First-principles data

| Compound | Space group | Theory | Unsigned quadrupole coupling constant (QCC) of Cu [MHz] | Cu NQR frequency ν_NQR (highest line) [MHz] | EFG tensor eigenvalue Vzz for Cl [×10²¹ V/m²] | ηQ(Cl) | Unsigned quadrupole coupling constant (QCC) of Cl [MHz] | Cl NQR frequency ν_NQR (highest line) [MHz] |
|---|---|---|---|---|---|---|---|---|
| K2CuCl2F2 | Cmce | r2SCAN+U | 82.5 | 44.2 | 10.5 | 0.15 | 20.7 | 10.4 |